DFT results

FePd6Zn5 (space group C2/m, #12) by HISS (remark: other calculations of this phase find no net moment) -> total spin moment 3.82 μB per formula unit
AlIn3Pd4 (space group R3, #146) by r²SCAN -> net magnetisation per formula unit 0.00 Bohr magnetons